DFT results

r²SCAN run on K2Zn3O4 (C2/c), at 300 K finished: lattice thermal conductivity within one 100 nm grain (a) = 1.8 W/(m K), lattice thermal conductivity within one 100 nm grain (b) = 1.9 W/(m K), lattice thermal conductivity within one 100 nm grain (c) = 2.9 W/(m K)
r²SCAN run on ZnAl2SiO6 (C2/c), at 300 K finished: lattice thermal conductivity within one 100 nm grain (a) = 5.7 W/(m K), lattice thermal conductivity within one 100 nm grain (b) = 2.3 W/(m K), lattice thermal conductivity within one 100 nm grain (c) = 4.0 W/(m K)
r2SCAN+rVV10 run on orthorhombic In2SrSe2S2 (Cccm), at 300 K finished: lattice thermal conductivity within one 100 nm grain (a) = 2.3 W/(m K), lattice thermal conductivity within one 100 nm grain (b) = 1.2 W/(m K), lattice thermal conductivity within one 100 nm grain (c) = 1.1 W/(m K)
r2SCAN+U+rVV10 run on CdCl2-type nickel(II) chloride (R-3m), at 300 K finished: lattice thermal conductivity within one 100 nm grain (a) = 11 W/(m K), lattice thermal conductivity within one 100 nm grain (b) = 11 W/(m K), lattice thermal conductivity within one 100 nm grain (c) = 0.88 W/(m K)
r²SCAN run on orthorhombic Al4CaSrO8 (Imm2), at 300 K finished: lattice thermal conductivity within one 100 nm grain (a) = 2.8 W/(m K), lattice thermal conductivity within one 100 nm grain (b) = 2.8 W/(m K), lattice thermal conductivity within one 100 nm grain (c) = 2.7 W/(m K)
r2SCAN+rVV10 run on tetragonal MgCu2SiTe4 (I-42m), at 300 K finished: lattice thermal conductivity within one 100 nm grain (a) = 3.2 W/(m K), lattice thermal conductivity within one 100 nm grain (b) = 3.2 W/(m K), lattice thermal conductivity within one 100 nm grain (c) = 2.3 W/(m K)
r2SCAN+rVV10 run on tetragonal AlAgSiTe4 (I-4), at 600 K finished: lattice thermal conductivity within one 100 nm grain (a) = 0.86 W/(m K), lattice thermal conductivity within one 100 nm grain (b) = 0.86 W/(m K), lattice thermal conductivity within one 100 nm grain (c) = 0.82 W/(m K)
r²SCAN run on triclinic RuCaO4 (P-1), at 300 K finished: lattice thermal conductivity within one 100 nm grain (a) = 2.8 W/(m K), lattice thermal conductivity within one 100 nm grain (b) = 2.4 W/(m K), lattice thermal conductivity within one 100 nm grain (c) = 2.9 W/(m K)
r²SCAN run on rhombohedral Rh3InSr2O8 (R3m), at 600 K finished: lattice thermal conductivity within one 100 nm grain (a) = 1.9 W/(m K), lattice thermal conductivity within one 100 nm grain (b) = 1.9 W/(m K), lattice thermal conductivity within one 100 nm grain (c) = 0.76 W/(m K)
r2SCAN+rVV10 run on orthorhombic CdMgTe2 (Amm2), at 300 K finished: lattice thermal conductivity within one 100 nm grain (a) = 2.6 W/(m K), lattice thermal conductivity within one 100 nm grain (b) = 0.85 W/(m K), lattice thermal conductivity within one 100 nm grain (c) = 0.87 W/(m K)
r²SCAN run on Gd4Ga2O9 (P21/c), at 600 K finished: lattice thermal conductivity within one 100 nm grain (a) = 1.5 W/(m K), lattice thermal conductivity within one 100 nm grain (b) = 1.2 W/(m K), lattice thermal conductivity within one 100 nm grain (c) = 1.2 W/(m K)
r²SCAN run on hexagonal SnAgLa3S7 (P63), at 600 K finished: lattice thermal conductivity within one 100 nm grain (a) = 0.65 W/(m K), lattice thermal conductivity within one 100 nm grain (b) = 0.65 W/(m K), lattice thermal conductivity within one 100 nm grain (c) = 1.0 W/(m K)
r2SCAN+U run on monoclinic VHf2Ba3O9 (C2/m), at 600 K finished: lattice thermal conductivity within one 100 nm grain (a) = 2.6 W/(m K), lattice thermal conductivity within one 100 nm grain (b) = 2.5 W/(m K), lattice thermal conductivity within one 100 nm grain (c) = 2.5 W/(m K)
r2SCAN+U run on Ba3Co2RuO9 (Cm), at 300 K finished: lattice thermal conductivity within one 100 nm grain (a) = 2.9 W/(m K), lattice thermal conductivity within one 100 nm grain (b) = 2.9 W/(m K), lattice thermal conductivity within one 100 nm grain (c) = 3.2 W/(m K)
r2SCAN+rVV10 run on orthorhombic Ga2SrSe2S2 (Cccm), at 600 K finished: lattice thermal conductivity within one 100 nm grain (a) = 1.9 W/(m K), lattice thermal conductivity within one 100 nm grain (b) = 0.98 W/(m K), lattice thermal conductivity within one 100 nm grain (c) = 0.89 W/(m K)
r²SCAN run on orthorhombic TaInZn2N4 (Pmn21), at 300 K finished: lattice thermal conductivity within one 100 nm grain (a) = 14 W/(m K), lattice thermal conductivity within one 100 nm grain (b) = 11 W/(m K), lattice thermal conductivity within one 100 nm grain (c) = 14 W/(m K)
r2SCAN+rVV10 run on Sr4AsPBr2 (P2/m), at 600 K finished: lattice thermal conductivity within one 100 nm grain (a) = 0.93 W/(m K), lattice thermal conductivity within one 100 nm grain (b) = 1.0 W/(m K), lattice thermal conductivity within one 100 nm grain (c) = 0.62 W/(m K)
r2SCAN+rVV10 run on triclinic GdNaCl4 (P-1), at 300 K finished: lattice thermal conductivity within one 100 nm grain (a) = 0.68 W/(m K), lattice thermal conductivity within one 100 nm grain (b) = 0.81 W/(m K), lattice thermal conductivity within one 100 nm grain (c) = 0.64 W/(m K)
r²SCAN run on orthorhombic Pr4O4Se3 (Amm2), at 600 K finished: lattice thermal conductivity within one 100 nm grain (a) = 2.3 W/(m K), lattice thermal conductivity within one 100 nm grain (b) = 3.0 W/(m K), lattice thermal conductivity within one 100 nm grain (c) = 1.1 W/(m K)
r²SCAN run on tetragonal Bi2Pd2ZrMg (I-42d), at 600 K (remark: metallic, and in good metals electrons carry most of the heat; the lattice part leaves out scattering by electrons, so may be too high) finished: lattice thermal conductivity within one 100 nm grain (a) = 1.6 W/(m K), lattice thermal conductivity within one 100 nm grain (b) = 1.6 W/(m K), lattice thermal conductivity within one 100 nm grain (c) = 1.6 W/(m K)
r2SCAN+rVV10 run on monoclinic SnPt2S6 (C2/m), at 300 K finished: lattice thermal conductivity within one 100 nm grain (a) = 1.4 W/(m K), lattice thermal conductivity within one 100 nm grain (b) = 24 W/(m K), lattice thermal conductivity within one 100 nm grain (c) = 12 W/(m K)
r²SCAN run on monoclinic ZnH2Se2O8 (P21/c), at 300 K finished: lattice thermal conductivity within one 100 nm grain (b) = 1.6 W/(m K)
r2SCAN+U run on monoclinic V3Mn2O8 (C2/m), at 600 K finished: lattice thermal conductivity within one 100 nm grain (a) = 2.2 W/(m K), lattice thermal conductivity within one 100 nm grain (b) = 2.5 W/(m K), lattice thermal conductivity within one 100 nm grain (c) = 3.2 W/(m K)
r2SCAN+rVV10 run on monoclinic CrMn2Se6 (C2/m), at 300 K (remark: metallic, and in good metals electrons carry most of the heat; the lattice part leaves out scattering by electrons, so may be too high) finished: lattice thermal conductivity within one 100 nm grain (a) = 4.7 W/(m K), lattice thermal conductivity within one 100 nm grain (b) = 11 W/(m K), lattice thermal conductivity within one 100 nm grain (c) = 4.0 W/(m K)